Simulation summary

formula & space group & case & theory & remark & result & measured \\
\hline
Nb & Im-3m & -0.8% biaxial strain in the (110) plane & r2SCAN & - & theoretical density 8.607 g/cm³; nearest-neighbor distance averaged over all atoms 2.836 angstrom; smallest first-neighbour distance of niobium 2.836 angstrom; distance from niobium to the furthest atom in its first coordination sphere 2.875 angstrom; out-of-plane strain ε$_{⊥}$ for the (110) orientation 1.236 % & unstrained Nb (Im-3m): density 8.57 g/cm³ (at STP) \\
Ti$_{5}$Si$_{3}$(0001) grown on SnSe$_{2}$(0001) & - & - & r²SCAN+rVV10 & this method failed a lab check: work of separation & work of separation 3.41 J/m² & - \\
monoclinic ordered Rb$_{1.5}$K$_{0.5}$RhO$_{3}$ & C2/m & - & r²SCAN shifted to the HSE06 gap & - & calculated onset energy in excess of the band gap E$_{g}$ 0.04 eV; direct absorption edge (α = 10 μm⁻¹) 2.14 eV; α at 589 nm (direct transitions only) 0.00 per μm; ideal solar cell efficiency η (thickness L = 0.5 μm, direct absorption) 7.5 % & - \\
K₃La₂USe₆ & C2/m & - & r²SCAN+rVV10 & - & hole effective mass along [010] 20 m_e; hole mass along the a-axis 26 m_e & - \\
double perovskite Ba₂CoWO₆ & - & - & r²SCAN+U & - & energy above hull (E$_{hull}$) 0.0 meV/atom; theoretical density 7.59 g/cm³ & - \\
Ni$_{0.625}$Zn$_{0.375}$TiO$_{3}$ & R$\bar{3}$ & random substitutional alloy & HSE06 & - & calculated band gap 4.29 eV & - \\
monoclinic LiCr$_{3}$O$_{8}$ & C2/m & - & r²SCAN+U & - & electron effective mass m$_{n}$* (density of states) 7.0 m_e; effective density of states in the conduction band at room temperature 4.7e+20 cm⁻³; energy offset of the next same-spin conduction band 0.02 eV; valence-band hole effective mass 13 m_e; m*$_{DOS}$,h 15 m_e; effective density of states in the valence band at room temperature 1.5e+21 cm⁻³ & - \\
AgCuS & Cmcm & - & r²SCAN + SOC & The undoped crystal's own electrons and holes change the coefficient by 10 μV/K or more up to 10¹⁹ per cm³ at 600 K and up to 10²⁰ at 900 K, and the second set's often at heavier doping and lower temperature too. Those values, of which some even have their sign reversed, hang on the gap, and on giving electrons and holes the same relaxation time. r2SCAN usually makes a gap too narrow. HSE06 gives these bands a gap of 1.04 eV & intrinsic Seebeck coefficient along the a axis at room temperature 506 uV/K; intrinsic Seebeck coefficient along the a axis at 600 K 130 uV/K; intrinsic Seebeck coefficient along the a axis at 900 K 22 uV/K & - \\
monoclinic CoSbTe & P2/m & - & r2SCAN & - & 44 component of the elastic stiffness tensor in Voigt notation 52.3 GPa; 55 component of the elastic stiffness tensor in Voigt notation 90.0 GPa; 66 component of the elastic stiffness tensor in Voigt notation 71.4 GPa; 15 component of the elastic stiffness tensor in Voigt notation 2.7 GPa; 25 component of the elastic stiffness tensor in Voigt notation 1.1 GPa; 35 component of the elastic stiffness tensor in Voigt notation -2.2 GPa & - \\
TbPS & Pnma & - & r2SCAN & - & electron effective mass m$_{n}$* (density of states) 1.1 m_e; effective density of states in the conduction band at room temperature 2.9e+19 cm⁻³; energy distance from the lowest conduction band to the next 0.00 eV; valence-band hole effective mass 1.3 m_e; m*$_{DOS}$,h 2.1 m_e; effective density of states in the valence band at room temperature 7.7e+19 cm⁻³ & - \\
LiRhNiIn & F-43m & - & MACE-MPA-0 (machine-learned potential) & - & ΔH$_{f}$ -0.25 eV atom⁻¹ & - \\
brownmillerite Ca$_{2}$FeGaO$_{5}$ & - & (010) surface, terminated by a half-occupied layer of O, with Fe beneath and, on the other side, terminated by a half-occupied layer of O, with Ca beneath & r²SCAN+U & - & average surface energy 1.71 J/m²; occupied surface-state level above the bulk VBM 0.34 eV; energy separation of unfilled surface states below the conduction-band bottom 1.34 eV; average of the principal surface stresses (mean of both faces, tension positive) 1.0 N/m & - \\